Computed values

Crystal  Symmetry  System  Functional  Remark  Result  measured
Ba6Rh2As  C2/m  -  r2SCAN+rVV10  metallic, and in good metals electrons carry most of the heat  bulk-to-shear modulus ratio 3.09; longitudinal sound velocity v_L 2.60 km s⁻¹; transverse acoustic velocity 1.24 km s⁻¹; average elastic wave velocity v_m 1.39 km s⁻¹; Debye temperature θ_D 124 K; minimum lattice contribution to the thermal conductivity 0.25 W/(m·K)  -
ordered AuBS0.5TeSe0.5  C2  -  r²SCAN  doubtful  relative permittivity ε_r (electronic contribution, averaged over directions) 11.81; static refractive index n(0) averaged over directions 3.437  -
rocksalt ZrC  -  C vacancy hopping, path: the easiest  r2SCAN on a learned potential's paths  -  migration energy 3.93 eV  -
CoNi3GeSi3  R3  +3% biaxial strain in the (0001) plane  HSE06  -  theoretical energy gap 0.00 eV  -
VMn2Rh3  Pmmm  -  r²SCAN  -  volume dependence of the magnetic moment, ∂ln m/∂ln V 0.86; bulk modulus of elasticity 186 GPa  -
Cs2KAsO4  P21/m  -  r²SCAN  -  elastic tensor component C46 0.5 GPa  -
ordered Sr0.5Ca0.5MgSn  P3m1  -  r2SCAN+SOC  The undoped crystal's own electrons and holes change the coefficient by 10 μV/K or more up to 10²⁰ per cm³ at 300 K, up to 10²⁰ at 600 K and up to 10²⁰ at 900 K, and the second set's often at heavier doping and lower temperature too. Those values, of which some even have their sign reversed, hang on the overlap, and on giving electrons and holes the same relaxation time. r2SCAN can close a real gap. HSE06 gives these bands no gap  300 K conductivity-to-relaxation-time ratio (undoped) 31 ×10¹⁸ per Ω m s; 600 K conductivity-to-relaxation-time ratio (undoped) 33 ×10¹⁸ per Ω m s; 900 K conductivity-to-relaxation-time ratio (undoped) 37 ×10¹⁸ per Ω m s  -
La2O3  Pnma  -  PBEsol  -  lowest zone-centre optic mode frequency (negative when imaginary) 40.55 cm^-1; relative permittivity ε_r (electronic contribution, averaged over directions) 5.186; static refractive index n(0) averaged over directions 2.277  La2O3 (P-3m1): electronic permittivity = 4 (refractive index squared); La2O3 (phase not stated): refractive index = 1.88 (at 525 nm, approximate, for 500-550 nm)